r2SCAN with HSE06 band edges gives a native silicon interstitial (Siᵢ) in BaSi(PO₄)₂ (space group C2/m, no. 12) (defect formation energy minimized over growth conditions) a defect formation energy with EF halfway between the VBM and CBM of 6.73 eV.
r2SCAN+rVV10 predicts that ordered Ba₃Sb₁.₅As₀.₅ (space group P2₁/c, no. 14) has a C44 of 10.1 GPa, a C55 of 4.5 GPa, a C66 of 12.9 GPa, a C15 of -0.4 GPa, a C25 of -1.5 GPa and a C35 of 1.0 GPa.
DFT (r2SCAN) gives Mn3ZnC2 (space group P63/mmc) (spins ferromagnetic) (remark: doubtful) a c44 of 95.45 GPa, a Hill-averaged Poisson ratio of 0.246, a polycrystalline longitudinal sound velocity of 6.619 km s⁻¹, a transverse acoustic velocity vT in polycrystalline form of 3.842 km s⁻¹ and a ΘD (elastic) of 580.2 K.
r2SCAN+U+rVV10 gives GdCrI₆ (space group C2, no. 5) an energy above the convex hull of 30 meV per atom, a crystal density of 5.17 g cm⁻³ and a DFT+SOC formation energy of -1.035 eV per atom.
r2SCAN+rVV10 predicts that Ra₂H₂Te (space group I4/mmm, no. 139) has a density of states effective mass for electrons of 0.49 mₑ, a conduction band effective density of states Nc at 300 K of 8.6e+18 cm^-3, an E_CB2 − E_CB1 of 1.39 eV, a valence-band hole effective mass of 2.2 mₑ, a hole density-of-states effective mass of 9.0 mₑ and an effective valence band density of states (300 K) of 6.7e+20 cm^-3.
r2SCAN shifted to the HSE06 gap predicts that DyNiSb (space group F4̄3m, no. 216) has a direct absorption coefficient at 589 nm of 46 per μm and a theoretical maximum power conversion efficiency of a 0.5 μm thick solar cell from direct absorption of 4.5 %.
r2SCAN + spin-orbit coupling predicts that ordered Sr₁.₂₅Ca₀.₇₅Si (space group Pm, no. 6) (remark: The undoped crystal's own electrons and holes change the coefficient by 10 μV/K or more up to 10¹⁸ per cm³ at 600 K and up to 10¹⁹ at 900 K, and the second set's often at heavier doping and lower temperature too. Those values, of which some even have their sign reversed, hang on the gap, and on giving electrons and holes the same relaxation time. r2SCAN usually makes a gap too narrow. HSE06 gives these bands a gap of 0.84 eV) has an intrinsic electrical conductivity divided by the relaxation time at 600 K of 0.013 ×10¹⁸ per Ω m s and an intrinsic electrical conductivity divided by the relaxation time at 900 K of 0.19 ×10¹⁸ per Ω m s.
r2SCAN+rVV10 predicts that a (110)-oriented zinc blende BeTe surface has a surface energy per unit area of 0.6 J m⁻².
DFT (r2SCAN) predicts that Zr₅Al₃P (space group P6₃/mcm, no. 193) has a calculated VBM–CBM gap of 0.0 eV.
hybrid DFT (HSE06) predicts that Sc₂Rh₄TlAl (space group P4/mmm, no. 123) has a ΔEf of -1.1 eV per atom.
r2SCAN+rVV10 gives Rb₂PbBr₄ (space group Pbam, no. 55) a G-modulus of 7.3 GPa, a Young's modulus of 19.2 GPa, a negative ratio of transverse to axial strain of 0.31, a crystal density of 4.36 g cm⁻³, an incompressibility K of 16.6 GPa and an AU of 0.52.
DFT (r2SCAN) gives SrFe₂Al₁₀ (space group Cmcm, no. 63) a plasma frequency ωp of 1.78 eV, a square root of the mean-square Fermi velocity of 2.51 ×10⁵ m/s, a product of resistivity and mean free path of 43.5 ×10⁻¹⁶ Ω m², a plasma frequency along the direction where it is lowest of 1.50 eV, a maximum plasma frequency of 2.03 eV and a product of bulk resistivity and mean free path (ρ0λ) along the optimal axis of 33.7 ×10⁻¹⁶ Ω m².